First-principles data

[r²SCAN+rVV10] TlGaSe2 [I4/mcm]: average Bader volume per Tl atom = 26.8 Å3, average Bader volume per Ga atom = 14.2 Å3, average Bader volume per Se atom = 31.2 Å3
[DFT-r2SCAN] Zn6Cu5Ti [Immm]: average Bader volume per Ti atom = 10.8 Å3, average Bader volume per Cu atom = 13.2 Å3, average Bader volume per Zn atom = 13.2 Å3
[DFT-r2SCAN] Zn2Rh4TiHf [P4/mmm]: average Bader volume per Hf atom = 11.9 Å3, average Bader volume per Ti atom = 9.1 Å3, average Bader volume per Rh atom = 17.9 Å3, average Bader volume per Zn atom = 11.5 Å3
[DFT-r2SCAN] Au7GaSn2Sb2 [I4/mmm]: average Bader volume per Au atom = 22.2 Å3, average Bader volume per Ga atom = 13.4 Å3, average Bader volume per Sn atom = 25.1 Å3, average Bader volume per Sb atom = 26.4 Å3
[r²SCAN+rVV10] C14H11Cl2NO [P-1]: average Bader volume per C atom = 9.8 Å3, average Bader volume per H atom = 5.8 Å3, average Bader volume per O atom = 17.2 Å3, average Bader volume per N atom = 13.0 Å3, average Bader volume per Cl atom = 30.8 Å3
[DFT-r2SCAN] MoTa2 [P4/mmm]: average Bader volume per Ta atom = 16.7 Å3, average Bader volume per Mo atom = 17.9 Å3
[DFT-r2SCAN] GaAu3Sb [P21/m]: average Bader volume per Au atom = 24.8 Å3, average Bader volume per Ga atom = 16.3 Å3, average Bader volume per Sb atom = 25.2 Å3
[r²SCAN+rVV10] BaPdScSe3 [P21/m]: average Bader volume per Ba atom = 26.4 Å3, average Bader volume per Pd atom = 18.8 Å3, average Bader volume per Sc atom = 10.8 Å3, average Bader volume per Se atom = 31.4 Å3
[r²SCAN+rVV10] Mn2CrSe6 [C2/m]: average Bader volume per Mn atom = 10.1 Å3, average Bader volume per Cr atom = 10.2 Å3, average Bader volume per Se atom = 26.9 Å3
[DFT-r2SCAN] CrRh4Pt4 [I4/mmm]: average Bader volume per Cr atom = 9.2 Å3, average Bader volume per Rh atom = 13.9 Å3, average Bader volume per Pt atom = 16.1 Å3
[DFT-r2SCAN] La2Ni4AuSn3 [P-4m2]: average Bader volume per La atom = 22.1 Å3, average Bader volume per Ni atom = 16.1 Å3, average Bader volume per Au atom = 23.1 Å3, average Bader volume per Sn atom = 22.6 Å3
[DFT-r2SCAN] Pt4MgBa2Sb3 [P-4m2]: average Bader volume per Ba atom = 25.3 Å3, average Bader volume per Mg atom = 6.9 Å3, average Bader volume per Pt atom = 27.7 Å3, average Bader volume per Sb atom = 23.2 Å3
[r²SCAN+rVV10] V7S12 [C2/m]: average Bader volume per V atom = 9.1 Å3, average Bader volume per S atom = 21.1 Å3
[r²SCAN+rVV10] Na3Sr3GaP4 [P63mc]: average Bader volume per Na atom = 11.2 Å3, average Bader volume per Sr atom = 19.8 Å3, average Bader volume per Ga atom = 14.5 Å3, average Bader volume per P atom = 42.3 Å3
[DFT-r2SCAN] Zn2AgLa3 [P4/mmm]: average Bader volume per La atom = 25.6 Å3, average Bader volume per Ag atom = 30.6 Å3, average Bader volume per Zn atom = 26.9 Å3
[r²SCAN+U] MnCoYBaO5 [Cm]: average Bader volume per Ba atom = 21.9 Å3, average Bader volume per Y atom = 12.0 Å3, average Bader volume per Co atom = 9.4 Å3, average Bader volume per Mn atom = 9.2 Å3, average Bader volume per O atom = 12.6 Å3